crystal; symmetry; theory; cell volume V [Å³]; number of atoms in the cell
MgZrIrCo; F-43m, no. 216; MACE-MPA-0 (machine-learned potential); 255.6; 16